{"compound": "Nb₄CoAs", "space_group": "P4/mcc", "method": "r²SCAN", "unit-cell volume [Å³]": 195.7, "number of atoms in the cell": 12}
{"compound": "Rb2TlCd2F7", "space_group": "I4/mmm", "method": "r²SCAN", "unit cell volume [Å³]": 441.1, "number of formula units Z": 2}
{"compound": "ScIn₂YN₄", "space_group": "P3m1", "method": "GGA-PBEsol", "cell volume V (Z = 1) [Å³]": 124.2, "volume per atom [Å³]": 15.53}
{"compound": "NbAg₄S₂", "space_group": "P321", "method": "r2SCAN+rVV10", "cell volume (Z = 3) [Å³]": 366.7}
{"compound": "Ni₂MnIn₃Cl₉", "space_group": "Cmmm", "method": "r2SCAN+U+rVV10", "conventional cell volume (Z = 2) [Å³]": 689.4, "volume per atom [Å³]": 22.98}
{"compound": "SrCaCu", "space_group": "Fmmm", "method": "GGA-PBE", "volume of the conventional unit cell [Å³]": 772.3, "number of formula units Z": 8, "volume per atom [Å³]": 32.18}
{"compound": "LuHBr₂", "space_group": "P2₁/m", "method": "r2SCAN+rVV10", "cell volume (Z = 2) [Å³]": 175.5}
{"compound": "In5PSb4", "space_group": "I-4", "method": "vdW-DF-cx", "volume of the unit cell [Å³]": 666.4, "number of atoms in the cell": 20}
{"compound": "KTlS", "space_group": "P2₁/m", "method": "r2SCAN+rVV10", "unit cell volume [Å³]": 184.0, "number of atoms in the cell": 6}
{"compound": "SnGeSe₄", "space_group": "Cmmm", "method": "LDA", "cell volume V [Å³]": 297.1, "number of formula units Z": 2}
{"compound": "Mn3Co4Ru2Bi3", "space_group": "Imm2", "method": "r²SCAN", "conventional cell volume (Z = 2) [Å³]": 359.8}
{"compound": "K2TeS2", "space_group": "Cmc21", "method": "r2SCAN+rVV10", "conventional cell volume (Z = 4) [Å³]": 573.2}
{"compound": "Pb7SnS8", "space_group": "Fm-3m", "method": "r2SCAN+rVV10+SOC", "conventional cell volume [Å³]": 1650, "number of atoms in the cell": 64}
{"compound": "Fr₄CuBr₃", "space_group": "Cmmm", "method": "HSE", "unit-cell volume (16 atoms) [Å³]": 852.9}
{"compound": "Al₂TeSe", "space_group": "P6̄m2", "method": "HSE06+D3", "cell volume V [Å³]": 227.4, "number of atoms in the cell": 8}
{"compound": "Ca₃ZnO₄", "space_group": "Pmm2", "method": "rigid-ion Morse (force field)", "unit-cell volume [Å³]": 123.2, "number of atoms in the cell": 8, "volume per atom [Å³]": 15.40}
{"compound": "Ba₂IrOs₃O₁₂", "space_group": "C2", "method": "r²SCAN", "cell volume V (36 atoms) [Å³]": 518.4, "volume per atom [Å³]": 14.40}
{"compound": "Pd₄Al₃", "space_group": "Immm", "method": "r²SCAN", "volume of the conventional unit cell (Z = 2) [Å³]": 204.4}
{"compound": "γ-MgH2", "space_group": "Pbcn", "method": "r²SCAN", "cell volume (Z = 4) [Å³]": 118.6}
{"compound": "Cd₂Zn₆S₆TeSe", "space_group": "Pm", "method": "GGA-PBEsol", "unit cell volume (16 atoms) [Å³]": 352.3}
{"compound": "ICl₃", "space_group": "P1̄", "method": "r2SCAN+D4", "unit cell volume [Å³]": 241.6, "number of atoms in the cell": 8}
{"compound": "MnPtCoNi₅", "space_group": "P4/mmm", "method": "r2SCAN+rVV10", "unit cell volume (8 atoms) [Å³]": 91.78}
{"compound": "ScHf5", "space_group": "P-62m", "method": "r²SCAN", "unit-cell volume (Z = 1) [Å³]": 135.2, "volume per atom [Å³]": 22.53}
{"compound": "In₃GaS₄", "space_group": "P3m1", "method": "MACE-MPA-0+D3(BJ) (machine-learned potential)", "cell volume [Å³]": 206.8, "number of atoms in the cell": 8}